Simulation summary

With r²SCAN+rVV10, we obtain for monoclinic NaTaTe$_{2}$ (P2$_{1}$/m, monoclinic) a unit cell volume (8 atoms) of 199.3 Å³ and a volume per atom of 24.91 Å³.